Sr2Ti3O8 (C2/m) by HSE06 hybrid DFT → ion-clamped dielectric constant 4.02, RI 2.01, birefringence Δn 0.250, reflectivity below the band gap 0.112, electronic contribution to the polarizability 20.7 Å³ per formula unit